Computed values

Within r²SCAN, orthorhombic MgYHgTl in Imm2, No. 44 is found to have a unit cell volume of 191.4 Å³ and a number of atoms in the cell of 8.
orthorhombic Cd3Te2S in Cmc2_1, No. 36 was studied in r²SCAN+rVV10, where its unit cell volume equals 745.7 Å³, its number of formula units Z equals 4 and its volume per atom equals 31.07 Å³.
orthorhombic CuHg2GaS4 in Ama2, No. 40 was studied in r²SCAN, where its unit cell volume equals 704.4 Å³, its number of atoms in the cell equals 32 and its volume per atom equals 22.01 Å³.
Within r²SCAN, orthorhombic La5Y2Mg in Fmm2, No. 42 is found to have a cell volume of 1112 Å³ and a number of atoms in the cell of 32.
Within MACE-MPA-0 (machine-learned potential), trigonal ScAlN2 in P3m1, No. 156 is found to have a unit cell volume (8 atoms) of 100.0 Å³.
Within PBEsol, Co3RuNi4Si4 in Cc is found to have a volume of the conventional unit cell (Z = 4) of 520.2 Å³.
rhombohedral CsAg4Pb3Cl12 in R32, No. 155 was studied in r²SCAN+rVV10, where its conventional cell volume (hexagonal axes) equals 1914 Å³ and its number of atoms in the cell equals 60.
Within PET-OMAD-S (machine-learned potential), orthorhombic AgPS in Pnma, No. 62 is found to have a unit cell volume of 240.8 Å³ and a number of formula units Z of 4.
Within r²SCAN, tetragonal Sc3In2N5 in I4/mmm, No. 139 is found to have a cell volume V of 238.2 Å³, a number of atoms in the cell of 20 and a volume per atom of 11.91 Å³.
Within LDA, rhombohedral GaAl3As3Bi in R3m, No. 160 is found to have a cell volume V (hexagonal axes) of 582.7 Å³, a number of formula units Z of 3 and a volume per atom of 24.28 Å³.
orthorhombic Er211 (BaEr2CuO5) in Pnma, No. 62 was studied in HSE06, where its unit cell volume (36 atoms) equals 479.5 Å³.
Within GFN1-xTB (tight binding), monoclinic InGaP2 in Cm, No. 8 is found to have a unit-cell volume of 577.5 Å³, a number of formula units Z of 6 and a volume per atom of 24.06 Å³.
ZrTiO4 in Pc was studied in PBE, where its unit cell volume (12 atoms) equals 134.4 Å³.
orthorhombic MnCoGe in Ima2, No. 46 was studied in r²SCAN, where its unit-cell volume (Z = 12) equals 466.2 Å³.
Within r²SCAN, rhombohedral PdPt2Te3Se3 in R3, No. 146 is found to have a unit cell volume (hexagonal axes) of 624.5 Å³ and a number of atoms in the cell of 27.
tetragonal SrCaZr2O6 in I-42m, No. 121 was studied in LDA, where its unit cell volume (20 atoms) equals 260.3 Å³.
trigonal NaSrLaF6 in P3, No. 143 was studied in r²SCAN, where its unit-cell volume (9 atoms) equals 127.1 Å³.
hexagonal KInMo6S6 in P-6, No. 174 was studied in r²SCAN, where its cell volume V equals 296.1 Å³ and its number of atoms in the cell equals 14.
Within PBEsol, AgAl4InSe8 in P-42m is found to have a unit cell volume of 347.3 Å³ and a number of formula units Z of 1.
Within r²SCAN, MgCu4Sn-type YMgNi4 is found to have a conventional cell volume (Z = 4) of 334.8 Å³ and a volume per atom of 13.95 Å³.
Within PBE, tetragonal CeRh2Ag in P4/mmm, No. 123 is found to have a cell volume V (Z = 2) of 143.9 Å³.
hexagonal MnGa2PbO6 in P-6m2, No. 187 was studied in PET-OMat-S (machine-learned potential), where its cell volume V (Z = 1) equals 126.3 Å³.
Within PBE, monoclinic Ti4PdPtNi2Si4 in Pm, No. 6 is found to have a unit-cell volume of 169.1 Å³ and a number of atoms in the cell of 12.
Within vdW-DF3-opt2, LaRu4P12 in Im-3 is found to have a volume of the conventional unit cell of 528.7 Å³ and a number of formula units Z of 2.